DFT results

Formula & Space group & System & Method & Remark & Result \\
\hline
ScPtZn2 & Fm-3m & - & r2SCAN & - & C11 154 GPa; C12 134 GPa; C44 106 GPa \\
Ba2WO3F4 & Cc & O vacancy, site 4a at 0.06 0.41 0.18 & HSE06 & further charges may be stable & (+2/+1) thermodynamic transition level above the valence band edge 3.52 eV; (+2/+1) thermodynamic transition level below the conduction band edge 1.78 eV; (+1/0) thermodynamic transition level above the valence band edge 4.90 eV; (+1/0) thermodynamic transition level below the conduction band edge 0.39 eV \\
Y4Pd2Cu & R-3m & - & r2SCAN & - & plasma frequency ωp 3.70 eV; root-mean-square Fermi velocity 4.60 ×10⁵ m/s; ρ0λ product 17.2 ×10⁻¹⁶ Ω m²; ħω_p,min 3.67 eV; max. plasma freq. 3.76 eV; product of resistivity and electron mean free path along the most favourable axis 16.2 ×10⁻¹⁶ Ω m² \\
Si2BAs & P-4 & - & r2SCAN & - & density ρ 3.63 g/cc; E_compound − E_competing phases 29 meV/atom; electronic DOS g(EF) 0.02 per eV per atom \\
CsSrSb & P4/nmm & - & TASK & - & hole eff. mass (directional harmonic avg.) 1.392 mₑ \\
MgRh2Al & Fm-3m & - & r2SCAN & - & ε′(633 nm) -3.6; imaginary part of the dielectric function at 633 nm 16 \\
SnO(SO4) & C2/c & - & r2SCAN shifted to the HSE06 gap & - & long-wavelength refractive index 1.69; electronic dielectric constant 2.86; refractive index at 589 nm 1.71; birefringence in the long-wavelength limit 0.059; refractive-index anisotropy at 589 nm 0.062; Abbe's number 54 \\
BaNiPdSn2 & I-4m2 & - & r2SCAN & - & ε′(633 nm) 2.8; imaginary part of the dielectric function at 633 nm 11 \\